Calculations on InP in P42/mnm with PET-OMAD-S (machine-learned potential) yield an energy relative to the zinc blende structure of 70.32 meV/atom.